According to r²SCAN+rVV10, the (10-1) surface of RbSb2Se4 (space group P-1) has a surface ionization energy of 4.19 eV.
According to HSE06, Au2O3 (101) (space group Fdd2) (top layer AuO, then O, from the bulk band edges) has a surface ionization energy of 7.07 eV.
At the r²SCAN+rVV10 level, Bi3InS6 (110) (space group Cmc2_1) (top layer S, then Bi, from the bulk band edges) shows a surface ionization energy of 6.16 eV.
At the r2SCAN level, SrInF5 (11-2) (space group C2/c) (top layer F, then F and F, from the bulk band edges) shows a surface ionization energy of 9.34 eV.
At the HSE06 level, KAlTe2 (100) (space group I4/mcm) (top layer Te, then KAl, from the bulk band edges) shows a surface ionization energy of 5.88 eV.
At the r2SCAN level, CaCu2O2 (100) (space group P4_12_12) shows a surface ionization energy of 3.68 eV.
According to r2SCAN, LuCu2O4 (110) (space group I4_1/a) (top layer O, then Lu, from the bulk band edges) has a surface ionization energy of 5.61 eV.
At the r2SCAN level, SrMn2As2 (101) (space group I4/mmm) (top layer As, then Mn, from the bulk band edges) shows a surface ionization energy of 4.64 eV.